Computed values

Formula  Symmetry  Case  Theory  Result
Tc₂P₃  #12  -  HSE06 + spin-orbit coupling  σ/τ (undoped, best-conducting axis, 300 K) 290 ×10¹⁸ per Ω m s; σ/τ (undoped, best-conducting axis, 600 K) 290 ×10¹⁸ per Ω m s; σ/τ (undoped, best-conducting axis, 900 K) 290 ×10¹⁸ per Ω m s; undoped σ/τ along the second-best conducting axis at 300 K 140 ×10¹⁸ per Ω m s; undoped σ/τ along the second-best conducting axis at 600 K 140 ×10¹⁸ per Ω m s; undoped σ/τ along the second-best conducting axis at 900 K 140 ×10¹⁸ per Ω m s
Au₆Cu  #123  -  r²SCAN+rVV10  cell volume per atom 17.8 Å³/atom
CaF2-type platinum dialuminide  -  (111)-oriented surface, Al termination above Pt  r²SCAN  Δz of surface Al (positive away from the slab center) -0.29 Å
Fe5Al4Si  C2/m  -  r²SCAN  highest magnetic moment on any atom 1.99 μB; Js 0.00 T; modulus of the electron spin polarization P(EF) 0.00 %